Calculated properties

| crystal | symmetry | theory | remark | result |
|---|---|---|---|---|
| Pm-3m YPd3(110) on F-43m ZnSe(110) | - | r2SCAN+rVV10 | this method failed a lab check: work of separation | work of separation 1.78 J/m² |
| ordered CuGa0.5Al0.5Se2 | I-4, tetragonal | r2SCAN+rVV10 | - | lattice thermal conductivity along a at 300 K by the Boltzmann equation in r2SCAN 7.58 W/(m K); lattice thermal conductivity along b at 300 K by the Boltzmann equation in r2SCAN 7.58 W/(m K); lattice thermal conductivity along c at 300 K by the Boltzmann equation in r2SCAN 7.30 W/(m K); free path beyond which half of the heat is carried at 300 K by the Boltzmann equation in r2SCAN 255.8 nm; mean lattice thermal conductivity with one isotope of each element at 300 K by the Boltzmann equation in r2SCAN 7.55 W/(m K); share of the heat-carrying phonons' scattering that is by four-phonon collisions at 300 K by the Boltzmann equation in r2SCAN 15.0 % |
| Zr2TiZnN (zirconium titanium zinc nitride) | P4/mmm, tetragonal | DFT-r2SCAN | - | elastic constant (C11) 293 GPa; elastic constant (C12) 64.2 GPa; elastic constant (C13) 86.3 GPa; elastic constant (C33) 326 GPa; elastic constant (C44) 78.4 GPa; elastic constant (C66) 55.3 GPa |
| Ra2CrPuO6 (radium chromium plutonium oxide) | Fm-3m, cubic | r2SCAN+U | - | sizes of spin moments (with spin-orbit coupling, Cr) 2.48 μB; sizes of spin moments (with spin-orbit coupling, Pu) 2.48 μB; net spin moment (with spin-orbit coupling) 0.18 μB per formula unit |